Simulation summary

[r2SCAN] BaAu2Zn5 (space group Immm): bulk modulus = 65 GPa
[r²SCAN+rVV10] orthorhombic magnesium germanium nitride (space group Pna2_1, #33): bulk modulus = 165 GPa